Computed values

crystal  space group  system  functional  remark  result
Nb₃Se₇  P6₃/m  -  vdW-DF-cx  -  ρ_calc 6.46 g/cm^3; E_compound − E_competing phases 110 meV per atom; D(EF) 0.58 per eV per atom
MnAgTlI₄  I-4  -  r2SCAN+U+rVV10  -  formation energy -0.6 eV per atom
TlSrSBr  R3m  -  r2SCAN+rVV10  -  volume per atom 32 Å^3/atom
Sn₂Rh₃Hf₂  R3m  -  DFT-r2SCAN  -  Fermi-level density of states g(EF) in the presence of SOC 0.48 per eV per atom
W3S2Se2Te2  P3m1  -3% biaxial strain in the (0001) plane  DFT (LDA)  doubtful: the gap is so narrow that the bands may be crossed or inverted  computed direct gap Eg,dir 0.620 eV
FeTi₅P₆O₂₄  P1  -  r2SCAN+U  -  energy above the convex hull 54 meV per atom; ρ_calc 3.25 g/cm^3
BaSr2MgSi2O8  P-3m1  -  DFT-r2SCAN  -  net magnetization 0.0 μB/atom
Ca₈As₅Br  I-4  -  the RPA on formation and cohesion (on r2SCAN's orbitals)  -  RPA cohesive energy 3.39 eV per atom